Simulation summary

With r2SCAN, we obtain for ScMn5Al7 (space group Imm2) a unit-cell volume (26 atoms) of 392.9 Å³.

With PET-OMat-S (machine-learned potential), we obtain for hexagonal Laves phase HfFe₂ a conventional cell volume (12 atoms) of 167.0 Å³ and a volume per atom of 13.91 Å³.

With r²SCAN+rVV10, we obtain for BaSr(O₂)₂ (space group #11) a volume of the unit cell of 181.2 Å³ and a number of formula units Z of 2.

With r2SCAN, we obtain for ZrAg₅ (space group #123) a unit-cell volume (6 atoms) of 108.5 Å³.